Calculated properties

Formula & Symmetry & Method & Remark & Result \\
\hline
HfIr3 & Pm-3m & DFT (PBEsol) & - & ν (Hill average) 0.271; longitudinal wave velocity of the polycrystalline aggregate 5.076 km s⁻¹; transverse sound velocity v_t of the polycrystalline aggregate 2.847 km s⁻¹; Θ_D (elastic) 381.9 K \\
Hf3 N1 Ti1 & Pm-3m, #221 & DFT (PBEsol) & - & ν (Hill average) 0.254; longitudinal wave velocity of the polycrystalline aggregate 4.967 km s⁻¹; transverse sound velocity v_t of the polycrystalline aggregate 2.852 km s⁻¹; Θ_D (elastic) 366.2 K \\
NbVMo2 & Imm2 & DFT (PBEsol) & - & ν (Hill average) 0.338; longitudinal wave velocity of the polycrystalline aggregate 6.149 km s⁻¹; transverse sound velocity v_t of the polycrystalline aggregate 3.044 km s⁻¹; Θ_D (elastic) 410.5 K \\
Na4Br3I & Pm-3m & DFT (PBEsol) & - & ν (Hill average) 0.268; longitudinal wave velocity of the polycrystalline aggregate 3.179 km s⁻¹; transverse sound velocity v_t of the polycrystalline aggregate 1.790 km s⁻¹; Θ_D (elastic) 195.6 K \\
Ge1 Pd1 Sr2 & Amm2, #38 & DFT (PBEsol) & - & ν (Hill average) 0.326; longitudinal wave velocity of the polycrystalline aggregate 3.394 km s⁻¹; transverse sound velocity v_t of the polycrystalline aggregate 1.724 km s⁻¹; Θ_D (elastic) 189.3 K \\
Be2 Ge1 & Fm-3m, #225 & DFT (PBEsol) & - & ν (Hill average) 0.268; longitudinal wave velocity of the polycrystalline aggregate 6.523 km s⁻¹; transverse sound velocity v_t of the polycrystalline aggregate 3.675 km s⁻¹; Θ_D (elastic) 522.6 K \\
Ti2 W1 Zn1 & Fm-3m, #225 & DFT (PBEsol) & - & ν (Hill average) 0.357; longitudinal wave velocity of the polycrystalline aggregate 5.002 km s⁻¹; transverse sound velocity v_t of the polycrystalline aggregate 2.357 km s⁻¹; Θ_D (elastic) 318.9 K \\
Mn3FeZn2Al2 & Fmmm & DFT (r2SCAN) & - & ν (Hill average) 0.237; longitudinal wave velocity of the polycrystalline aggregate 5.828 km s⁻¹; transverse sound velocity v_t of the polycrystalline aggregate 3.422 km s⁻¹; Θ_D (elastic) 476.5 K \\
Ge1 Ni1 Rh1 & F-43m, #216 & DFT (PBEsol) & - & ν (Hill average) 0.362; longitudinal wave velocity of the polycrystalline aggregate 5.385 km s⁻¹; transverse sound velocity v_t of the polycrystalline aggregate 2.506 km s⁻¹; Θ_D (elastic) 347.2 K \\
Ca1 F6 Mn1 & R-3, #148 & DFT (PBEsol) & doubtful: two programs disagree under PBEsol & ν (Hill average) 0.045 \\